Simulation summary

- Im-3m W(110) on C2/m Ni3Sn4(100): r²SCAN+rVV10 work of separation 3.52 J/m², shortest distance across 2.41 Å, contact potential 0.499 eV
- wurtz-kesterite SnZnLi2Se4, substitutional fluorine on the selenium site, site 2a at 0.38 0.33 0.25: r²SCAN with HSE06 band edges (remark: further charges may be stable) zero phonon line (hole capture at charge -1) 1.30 eV, relaxation energy (hole capture at charge -1) 0.50 eV, mean phonon energy (hole capture at charge -1) 23 meV, lower bound on the Huang Rhys factor (hole capture at charge -1) 21.4, classical barrier to nonradiative capture (hole capture at charge -1) 0.32 eV, emission peak if radiative (hole capture at charge -1) 0.80 eV